[r2SCAN meta-GGA] Co₁₁Tb₃B₄ (No. 191): net magnetic moment excluding 4f moments = 10.32 μB per formula unit, magnetisation excluding the 4f contribution = 0.57 T
[r2SCAN meta-GGA] Co₂PrGe₂ (No. 139): net magnetic moment excluding 4f moments = 0.00 μB per formula unit
[r2SCAN meta-GGA] Dy₂CuS₂O₁₄Te₂ (No. 2): net magnetic moment excluding 4f moments = 0.00 μB per formula unit
[r2SCAN+rVV10] CoPr₆Br₁₀ (No. 2): net magnetic moment excluding 4f moments = 0.00 μB per formula unit
[r2SCAN meta-GGA] Fe₁₂Dy₂P₇ (No. 6): net magnetic moment excluding 4f moments = 0.28 μB per formula unit, magnetisation excluding the 4f contribution = 0.012 T, P(EF) in % without 4f magnetic moments = 2
[r2SCAN meta-GGA] RuSm₆O₁₂ (No. 148): net magnetic moment excluding 4f moments = 2 μB per formula unit, magnetisation excluding the 4f contribution = 0.085 T
[r2SCAN+U] Ca2ErUO6 (R3): net magnetic moment excluding 4f moments = 1 μB per formula unit, magnetisation excluding the 4f contribution = 0.080 T
[r2SCAN+rVV10] TbUSe4 (C2/m): net magnetic moment excluding 4f moments = 0.00 μB per formula unit
[r2SCAN+rVV10] NpTm₂Rb₂S₆ (No. 12): net magnetic moment excluding 4f moments = 0.00 μB per formula unit
[r2SCAN+rVV10] PuTm₂Rb₃S₆ (No. 12): net magnetic moment excluding 4f moments = 5 μB per formula unit, magnetisation excluding the 4f contribution = 0.18 T